Calculated properties

Q: What does HSE give for K4BeAs2 (R-3m)?
A: The net magnetization is 0.00 μB/atom.

Task: estimate the HSE result for Hf2Sn (Cmmm) (+2% biaxial strain in the (100) plane).
Answer: frequency of the lowest Γ-point optical mode (negative values denote imaginary frequencies) 81.07 cm^-1

Q: What does r²SCAN give for TaAlRu4 (F-43m)?
A: The frequency of the lowest Γ-point optical mode (negative values denote imaginary frequencies) is -99.20 cm^-1.

Task: estimate the r2SCAN with HSE06 band edges result for antisite sulfur on the bismuth sublattice (S_Bi) in AgBiS2 (R-3m) (at the chemical potential limit most favorable to the defect) (remark: further charges may be stable).
Answer: formation energy for EF in the middle of the band gap 1.07 eV